DFT results

1. TiAl2 [Cmmm], +2.25% biaxial strain in the (100) plane: vdW-DF2 density of states within about 0.2 eV of the Fermi level 0.468 states/eV per atom, energy relative to the unstrained cell 9.770 meV/atom, mean in-plane stress, positive in tension 3.969 GPa
2. zircon ScVO4: r2SCAN electron density of states mass 1.1 m_e, effective density of conduction states at 300 K 3.1e+19 per cm³, distance to the next conduction band 0.74 eV, hole mass 3.6 m_e, hole density of states mass 4.2 m_e, effective density of valence states at 300 K 2.2e+20 per cm³
3. Y3InO6 [R-3]: r2SCAN mean Bader basin volume (Y) 13.0 Å³, mean Bader basin volume (In) 11.8 Å³, mean Bader basin volume (O) 15.7 Å³
4. Ni2CuIn [Pmmn]: r2SCAN electrons per atom (filled shells, Ni 3d) 9.0, band centre from the Fermi level (filled shells, Ni 3d) -1.56 eV, electrons per atom (filled shells, Cu 3d) 9.7, band centre from the Fermi level (filled shells, Cu 3d) -3.05 eV, electrons per atom (filled shells, In 5s) 1.3, band centre from the Fermi level (filled shells, In 5s) -6.66 eV